LaZn4Ga2 in Cmmm by DFT (r2SCAN) -> unit cell volume (14 atoms) 251.7 Å³